[r2SCAN] IrMgO6Sr3 (No. 167), at a temperature of 300 K: cubic forces at classical thermal displacements percent of harmonic = 15, four phonon percent of heat carrying phonons scattering = 4, tunnelling percent of conductivity = 12
[r2SCAN] BePr2Sb4 (No. 115): volume = 26.8 Å³/atom
[r2SCAN] Al2Cu3PdZr2 (No. 156) (remark: metallic, and in good metals electrons carry most of the heat): electronic thermal conductivity by Wiedemann Franz at 300 K = 26 W/(m K), bulk over shear modulus = 2.04, longitudinal sound speed = 5.79 km/s, transverse sound speed = 3.15 km/s, mean sound speed = 3.51 km/s, Debye temperature = 417 K, minimum lattice thermal conductivity = 1.1 W/(m K)
[HSE06] O3RhTb (No. 62), (010) facet, a half-occupied layer of Rh termination above O, from the bulk band edges (remark: 4f levels left out): surface ionization energy = 6.90 eV